{"compound": "Ge2SbS3", "space_group": "P2_1/m, monoclinic", "method": "r²SCAN+rVV10", "permittivity at 633 nm (ε1)": 9.9, "permittivity at 633 nm (ε2)": 5.4}
{"compound": "C4H10N4Se2", "space_group": "P2_1/c, monoclinic", "method": "DSH", "computed band gap [eV]": 4.89}
{"compound": "CsMo2O2(PO4)(P2O7)", "space_group": "P2/c, monoclinic", "method": "r²SCAN+U", "bulk over shear modulus": 1.45, "longitudinal sound speed [km/s]": 3.71, "transverse sound speed [km/s]": 2.22, "mean sound speed [km/s]": 2.46, "Debye temperature [K]": 296, "minimum lattice thermal conductivity [W/(m K)]": 0.74}
{"compound": "Dy2ReO5", "space_group": "I4/m", "method": "DFT-r2SCAN", "volume [Å³/atom]": 13.0}
{"compound": "zinc monoselenide (ZnSe)", "space_group": "Fm-3m, cubic", "system": "at 2 GPa", "method": "DFT-HSE06", "density of states within about 0.2 eV of the Fermi level [states/eV per atom]": 0.145}
{"compound": "BaSrZn2Si2", "space_group": "P4mm", "method": "DFT-r2SCAN", "density of states within about 0.4 eV of the Fermi level [states/eV per atom]": 0.146}
{"compound": "MnAu9Pt2", "space_group": "P4/mmm, tetragonal", "method": "PET-OMat-S (machine-learned potential)", "lowest optical phonon at the zone centre (negative if imaginary) [cm⁻¹]": 36.82}
{"compound": "vacancy-ordered double perovskite cesium hexaiodotellurate(IV)", "method": "DFT-r2SCAN", "lowest optical phonon at the zone centre (negative if imaginary) [cm⁻¹]": 12.91, "mean electronic relative permittivity": 4.795, "long-wavelength refractive index (mean over directions)": 2.190, "birefringence (extraordinary less ordinary index)": 0.000}
{"compound": "amorphous Ti–O (33.3 at.% Ti and 66.7 at.% O)", "system": "Al dopant on a Ti site, mean over sites, Fermi level at the valence band's top, against fcc Al and ω-Ti", "method": "DFT-r2SCAN", "remark": "the same calculation in HSE06 failed its lab check; a learned potential made the glass", "formation energy (charge 0) [eV]": 2.96, "formation energy (charge -1) [eV]": 3.26}
{"compound": "Ca2Pd2Au15", "space_group": "R-3m, rhombohedral", "method": "DFT-r2SCAN", "mean interband ε2 from 800 to 2500 nm": 23}
{"compound": "Zr4CoBi", "space_group": "P2_1/m, monoclinic", "method": "DFT-r2SCAN", "states at the Fermi level [per eV per atom]": 0.81}
{"compound": "MoRu2Ni", "space_group": "P4/mmm, tetragonal", "method": "DFT-PBEsol", "density of states within about 0.2 eV of the Fermi level [states/eV per atom]": 0.685, "mean Fermi velocity [10⁵ m/s]": 4.437}
{"compound": "ordered PbSi0.5Ge0.5C", "space_group": "P3m1, trigonal", "method": "DFT-PBEsol", "elastic constant C33 [GPa]": 91.59, "elastic constant C44 [GPa]": 6.77, "highest zone-centre vibration of the computed cell [cm⁻¹]": 692.7, "Poisson's ratio (Hill average)": 0.323}
{"compound": "NaIn2NpBr6", "space_group": "R3, rhombohedral", "method": "r²SCAN+rVV10", "energy above hull [meV/atom]": 61, "cohesive energy [eV/atom]": 3.40, "density [g/cm³]": 4.63, "formation energy with spin-orbit coupling [eV/atom]": -1.352}
{"compound": "C12H18N4Se2", "space_group": "C2/c, monoclinic", "method": "r²SCAN+rVV10", "formation energy [eV/atom]": -0.07}
{"compound": "MgZn2P2", "space_group": "P-3m1", "system": "at 300 K", "method": "DFT-r2SCAN", "frequency below which heat is carried (50%) [cm-1]": 64, "frequency below which heat is carried (90%) [cm-1]": 128}
{"compound": "L10 MnGa", "space_group": "P4/mmm, tetragonal", "method": "PBEsol+DMFT at 600 K with a fixed double counting", "magnetic ions' share of the states at the poorer edge of the gap by DMFT, taken as 0 if there is no gap or a wide band sets it [%]": 0.00}
{"compound": "Ba on N-terminated diamond(001)", "method": "r²SCAN with HSE06 band edges", "remark": "this method failed its lab check", "electron barrier [eV]": 2.56, "hole barrier [eV]": 2.74}
{"compound": "HgIn2Bi", "space_group": "Fm-3m, cubic", "method": "r²SCAN+rVV10", "plasma frequency [eV]": 6.84, "rms Fermi velocity [×10⁵ m/s]": 12.8, "resistivity times mean free path [×10⁻¹⁶ Ω m²]": 14.0}
{"compound": "diopside (calcium magnesium disilicate)", "system": "N dopant on an O site, site 8f at 0.15 0.02 0.0", "method": "r²SCAN with HSE06 band edges", "transition level below conduction band (+3/+2) [eV]": 6.60, "transition level above valence band (+2/+1) [eV]": 0.80, "transition level below conduction band (+2/+1) [eV]": 6.21, "transition level above valence band (+1/0) [eV]": 1.06, "transition level below conduction band (+1/0) [eV]": 5.95}
{"compound": "Cu6ZnGa2", "space_group": "C2/m", "method": "DFT-r2SCAN", "resistivity times mean free path along worst axis [×10⁻¹⁶ Ω m²]": 8.54}
{"compound": "AgBi2PuO8", "space_group": "C2/m", "method": "DFT-r2SCAN", "formation energy [eV/atom]": -1.41}
{"compound": "Sc5IrBi2", "space_group": "Pnma, orthorhombic", "method": "DFT-r2SCAN", "net spin moment (with spin-orbit coupling) [μB per formula unit]": 0.88}
{"compound": "TlBrCl4", "space_group": "C2/c, monoclinic", "method": "r²SCAN + spin-orbit coupling", "valence spin splitting [meV]": 0.00, "valence spin splitting coefficient α [eV Å]": 0.00, "conduction spin splitting [meV]": 0.00, "conduction spin splitting coefficient α [eV Å]": 0.00}